DFT results

We ran DFT (r2SCAN) on As1 Pt10 Sb1 Sc2 (space group I4/mmm) and found that its unit cell volume is 470.1 Å³ and its number of atoms in the cell is 28. When Ca2 Mn2 Zn15 (space group R-3m) is calculated with DFT (r2SCAN), the unit cell volume (hexagonal axes) is 906.3 Å³, the number of formula units Z is 3 and the volume per atom is 15.90 Å³. We ran DFT (r2SCAN) on Au2 Ca2 Ge1 (space group C2/c) and found that its unit cell volume (20 atoms) is 447.4 Å³. When Ir3 Si2 (space group P-3m1) is calculated with vdW-DF3-opt1, the unit cell volume (5 atoms) is 71.15 Å³. We ran DFT (r2SCAN) on As4 Bi1 La5 (space group R-3m) and found that its unit cell volume (hexagonal axes, Z = 3) is 931.0 Å³ and its volume per atom is 31.03 Å³. We ran DFT (r2SCAN) on Fe1 Ga8 Sc2 (space group P4/mmm) and found that its unit cell volume (Z = 1) is 180.6 Å³. We ran DFT (PBEsol) on As3 Ga2 In1 (space group Cmc2_1) and found that its unit cell volume is 587.1 Å³ and its number of formula units Z is 4. When C4H5F3O3 (space group P-1) is calculated with PET-OMat-S+D3(BJ) (machine-learned potential), the unit cell volume (Z = 2) is 299.6 Å³. We ran r2SCAN+U on NiAs-type manganese(II) oxide and found that its unit cell volume is 43.24 Å³ and its number of atoms in the cell is 4. We ran DFT (r2SCAN) on Co1 Ga8 Y2 (space group P4/mmm) and found that its unit cell volume is 195.0 Å³, its number of atoms in the cell is 11 and its volume per atom is 17.73 Å³. We ran PET-OMat-S (machine-learned potential) on Be1 K1 P2 Rb3 (space group R3m) and found that its unit cell volume (hexagonal axes) is 754.3 Å³, its number of formula units Z is 3 and its volume per atom is 35.92 Å³. When C1 Nb2 Pb2 (space group P-3m1) is calculated with DFT (r2SCAN), the unit cell volume is 103.1 Å³ and the number of atoms in the cell is 5. When Cd1 O8 Sn3 Zn1 (space group Cm) is calculated with HISS, the unit cell volume (Z = 2) is 332.7 Å³ and the volume per atom is 12.80 Å³. We ran r2SCAN+rVV10 on C7H10I2N2OSe (space group P-1) and found that its unit cell volume (46 atoms) is 603.5 Å³ and its volume per atom is 13.12 Å³. We ran DFT (r2SCAN) on Co1 Pb1 (space group P4/nmm) and found that its unit cell volume (Z = 18) is 755.3 Å³. When Ga2 La1 Ru1 (space group P2_1/m) is calculated with DFT (r2SCAN), the unit cell volume (8 atoms) is 155.8 Å³. When Co1 Li1 Si1 Zr1 (space group P4/nmm) is calculated with DFT (r2SCAN), the unit cell volume (Z = 2) is 108.6 Å³ and the volume per atom is 13.57 Å³. When Al1 H1 S1 (space group Pnnm) is calculated with r2SCAN+rVV10, the unit cell volume is 204.2 Å³, the number of formula units Z is 4 and the volume per atom is 17.02 Å³. When Mg7 Sn1 (space group P-6m2) is calculated with DFT (r2SCAN), the unit cell volume is 179.6 Å³ and the number of atoms in the cell is 8. We ran r2SCAN+rVV10 on K3 S3 Sb1 Se1 (space group R3c) and found that its unit cell volume (hexagonal axes) is 1401 Å³ and its number of formula units Z is 6. We ran PET-OMat-S (machine-learned potential) on Ba6Au3Sb2As (space group Immm) and found that its unit cell volume is 839.5 Å³, its number of atoms in the cell is 24 and its volume per atom is 34.98 Å³. When Cl1 Cs2 F5 Mn1 Na1 (space group I4mm) is calculated with hybrid DFT (HSE06), the unit cell volume (Z = 2) is 402.9 Å³. We ran DFT (r2SCAN) on Ag1 Au1 Ca4 Pd2 (space group R-3m) and found that its unit cell volume (hexagonal axes) is 549.6 Å³ and its number of atoms in the cell is 24. We ran WC on Rh3Pt (space group I4/mmm) and found that its unit cell volume is 112.0 Å³ and its number of atoms in the cell is 8.